* PdSnSe2 (C2/m): r2SCAN+rVV10 volume 23.1 Å^3/atom
* (212)-oriented NiGe contact on (001)-oriented germanium, with antimony substituted for germanium at the interface, 1.55 × 10¹⁴ atoms per square centimeter: DFT-r2SCAN (remark: the contact is strongly strained; an idealized interface; this method failed its lab check) energy difference ΔE (Ge site in the bulk-like region of NiGe minus main interfacial site) 0.58 eV
* ZrBeSi (P6_3/mmc), n-type carriers: r2SCAN + SOC (remark: The undoped crystal's own electrons and holes change the coefficient by 10 μV/K or more up to 10²¹ per cm³ at 300 K, up to 10²¹ at 600 K and up to 10²¹ at 900 K, and the second set's often at heavier doping and lower temperature too. Those values hang on the overlap, and on giving electrons and holes the same relaxation time. HSE06 gives these bands no gap) S (600 K, doping 1e+18 cm⁻³) -15 μV/K, S (600 K, doping 1e+19 cm⁻³) -15 μV/K, S (600 K, doping 1e+20 cm⁻³) -20 μV/K, S (600 K, doping 1e+21 cm⁻³) -43 μV/K
* Ga2Al (P4/mmm): DFT-r2SCAN imaginary part of the interband dielectric function at 3 eV 18, imaginary part of the interband dielectric function at 5 eV 2.4
* Pd3Bi4 (C2/m): DFT-r2SCAN density of states at the Fermi level with spin-orbit coupling 0.39 per eV per atom
* amorphous Te25O62.5Li9.4Nb3.1: r2SCAN+rVV10 (remark: a learned potential made the glass) minimum thermal conductivity κ_min at 300 K from the Cahill model 0.62 W/(m K), Cahill-Pohl minimum thermal conductivity at high temperature 0.65 W/(m K), longitudinal acoustic (LA) sound velocity vLA 3.33 km s⁻¹, S-wave velocity 1.92 km s⁻¹
* LaZnIn3 (I4mm): DFT-r2SCAN real part of the dielectric function at 633 nm -3.8, absorptive part ε2 of the complex permittivity for 633 nm light 29
* NbPdGa (I4mm): DFT-r2SCAN minimum Pd–Ga interatomic distance 2.61 Å, minimum Nb–Ga interatomic distance 2.78 Å
* MgF2 (P6_3/mmc), spin polarization neglected: DFT-r2SCAN theoretical density 3.37 g/cm3, cohesive energy 4.58 eV atom⁻¹; vs measured: MgF2 (P42/mnm): density = 3.18 g/cm³ (Irtran 1), cohesive energy = 352 kcal/mol
* kesterite Cu2ZnGeS4: DFT-PBEsol E_f -0.48 eV atom⁻¹
* Hf2Zr2O (P4/mmm): DFT-r2SCAN average Bader volume of Hf 22.5 Å3, average Bader volume of Zr 18.6 Å3, average Bader volume of O 10.2 Å3
* Pt3Ti on ZrO2: DFT-r2SCAN (remark: a learned potential made the glass) vacuum work function of the electrode cleaved from the insulator 4.57 eV, unrelaxed interfacial separation energy per unit area 2.02 J m⁻²
* Cu2CdSiS4 (I-42m): PET-OMAD-S (machine-learned potential) incompressibility 82 GPa
* Ag3(AsF6)F2 (C222): r2SCAN + SOC spin-orbit-induced spin splitting in the valence band 12 meV, valence-band spin-splitting strength αv 0.12 eV Å, conduction-electron spin splitting 0.00 meV
* InH3 (R-3c), under an applied pressure of 10 GPa: WC density of states within about 0.2 eV of the Fermi energy 0.043 states/eV per atom
* Sr8PdRh3O16 (I-4): DFT-HSE06 calculated lowest direct bandgap 1.39 eV
* NbW3Pt2Al6 (R3m): PBEsol+DMFT maximum dynamically screened moment of a d shell in the paramagnetic state 0.070 μ_B, instantaneous d-shell moment (maximum over sites) 1.731 μ_B, quasiparticle mass renormalization 1.018
* ordered Zr0.5Ti0.5Mn (P4/mmm): DFT-r2SCAN energy width ΔE of the hyperbolic window 0.00 eV, average interband ε₂ between 800 and 2500 nm 23
* ordered WSe0.5S1.5 (P-6m2), holes: HSE06 + SOC S (300 K, doping 1e+18 cm⁻³) 411 μV/K, S (300 K, doping 1e+19 cm⁻³) 213 μV/K, S (300 K, doping 1e+20 cm⁻³) 50 μV/K
* CdTl4P4Se (R3m): SevenNet-0+D3(BJ) (machine-learned potential) volume 28.1 Å^3/atom
* BaUTe4 (C2/m), (110) surface, 11.1 Å film: DFT-PBEsol surface energy γ 0.58 J m⁻²
* Sr2PdGa3 (Pmm2): DFT-r2SCAN unscreened plasma frequency 4.21 eV, vF,rms 5.46 ×10⁵ m/s, ρ0λ product 17.5 ×10⁻¹⁶ Ω m², lowest plasma frequency ωp 3.43 eV, highest plasma frequency ωp in any direction 4.66 eV, best-axis ρλ 16.6 ×10⁻¹⁶ Ω m²
* RbNdSe2(10-11) covered by CdSnP2(110): r2SCAN+rVV10 ideal work of separation 0.431 J m⁻², shortest interatomic distance across the interface 2.62 Å, dipole-induced potential shift at the interface 1.83 eV
* TiNb4 (I4/m): isotropic Eliashberg theory in PBEsol isotropic Eliashberg Tc 18.0 K
* Cs2CuCl3F (Immm): r2SCAN+rVV10 E_f -1.86 eV atom⁻¹
* Ca2MgZn4Ga3 (P-4m2): DFT-r2SCAN number of electrons in occupied 3d states per Zn atom 10, zinc 3d band centre (filled states only, Fermi level at zero) -7.46 eV, number of electrons in occupied 4s states per Ga atom 1.6, gallium 4s band centre (filled states only, Fermi level at zero) -6.34 eV, number of electrons in occupied 4p states per Ga atom 3.5, gallium 4p band centre (filled states only, Fermi level at zero) -2.35 eV
* ZnVO3 (P-1): r2SCAN+U C44 22.3 GPa, C55 28.2 GPa, C66 26.1 GPa, C14 -8.7 GPa, C15 -19.9 GPa, C16 20.3 GPa
* Li2FeF4 (I41/amd): r2SCAN+U E_f -2.84 eV atom⁻¹
* Sr3CaCu (Pm-3m): DFT-r2SCAN imaginary part of the interband dielectric function at 3 eV 2.9, imaginary part of the interband dielectric function at 5 eV 1.8
* MnS2O6F2 (P-3), two-dimensional crystal, layer count 3: LDA+U maximum atom-resolved spin moment 4.643 μ_B, hole eff. mass (directional harmonic avg.) 1.905 m_e
* C2/m Ni3Sn4(001) on Pm-3m Cu3Au(100): r2SCAN+rVV10 ideal work of separation 2.60 J m⁻², shortest interatomic distance across the interface 2.34 Å, work function of Ni3Sn4 minus that of Cu3Au -0.123 eV
* LiBa3Re2O9 (P-3m1): DFT-r2SCAN resistivity–mean free path product along the worst axis 376 ×10⁻¹⁶ Ω m²